Task: estimate the DFT (PBEsol) result for CsAu3S2 (P-3m1).
Answer: lowest Γ-point phonon frequency excluding acoustic modes (imaginary reported as negative) 41.26 cm^-1